{"compound": "C12H10Na2O6P2", "space_group": "C2/c", "method": "r2SCAN+rVV10", "bulk modulus [GPa]": 28}
{"compound": "Sc2Au4ZnSn intermetallic", "space_group": "R-3m", "method": "r²SCAN", "bulk modulus [GPa]": 114}
{"compound": "W4Cr intermetallic", "space_group": "R-3m", "method": "MACE-MPA-0 (machine-learned potential)", "bulk modulus [GPa]": 337}
{"compound": "Ni2Ir3Ga3 intermetallic", "space_group": "R-3m", "method": "r²SCAN", "bulk modulus [GPa]": 238}
{"compound": "MgAl2O4 spinel", "space_group": "Fd-3m", "method": "LAK", "bulk modulus [GPa]": 203, "expt.": "bulk modulus = 192 GPa (spinel, 298 K)"}
{"compound": "lanthanum magnesium antimonide LaMg5Sb4", "space_group": "P-3m1", "method": "r2SCAN+rVV10", "bulk modulus [GPa]": 50}
{"compound": "murdochite-type Ni6MnO8", "space_group": "Fm-3m", "method": "r2SCAN+U+rVV10", "bulk modulus [GPa]": 190}
{"compound": "Y6Mg23Ga intermetallic", "space_group": "Fm-3m", "method": "r²SCAN", "bulk modulus [GPa]": 44}
{"compound": "Mo3As2P", "space_group": "R32", "method": "r²SCAN", "bulk modulus [GPa]": 206}
{"compound": "cesium beryllium arsenide CsBeAs", "space_group": "P4/nmm", "method": "PBEsol", "bulk modulus [GPa]": 11}
{"compound": "Gd6Co2Al intermetallic", "space_group": "Immm", "method": "r²SCAN", "bulk modulus [GPa]": 48}
{"compound": "Ca2YAg3 intermetallic", "space_group": "P4/mmm", "method": "r²SCAN", "bulk modulus [GPa]": 48}
{"compound": "TlHP2O7", "space_group": "P21/c", "method": "r²SCAN", "bulk modulus [GPa]": 56}
{"compound": "AgPd2Sn intermetallic", "space_group": "P4/mmm", "method": "PBEsol", "bulk modulus [GPa]": 152}
{"compound": "silver aluminum telluride AgAl5Te8", "space_group": "F-43m", "method": "r2SCAN+rVV10", "bulk modulus [GPa]": 56}
{"compound": "C9H14O2", "space_group": "P21", "method": "r2SCAN+rVV10", "bulk modulus [GPa]": 11}